* AgCuMnCl6 in C2/c, No. 15: r2SCAN+U site-resolved magnetic moment (Ag) -0.09 μ_B, site-resolved magnetic moment (Cu) 0.58 μ_B, site-resolved magnetic moment (Mn) 3.97 μ_B
* calcite-type indium(III) borate, N_O center: r2SCAN with HSE06 band edges number of unpaired electrons in the 0 charge state 1, number of unpaired electrons in the -1 charge state 0.00